Computed values

| Crystal | Symmetry | Method | Formation energy [eV atom⁻¹] |
|---|---|---|---|
| LiBe4H5(BH4)4 | P-4, no. 81 | DFT-HSE06 | -0.16 |
| NbMoCo10 | R-3, no. 148 | BEEF-vdW | 0.05 |
| Sc5NiPd2 | Pbam, no. 55 | DFT-r2SCAN | -0.56 |
| Ti2C | P42/mnm | DFT-r2SCAN | -0.73 |